* monoclinic Ca3Pt4In7 (No. 12): r²SCAN theoretical SOC-corrected band gap 0.00 eV
* tetragonal Hf2Pd9Zn (No. 123): r²SCAN theoretical SOC-corrected band gap 0.00 eV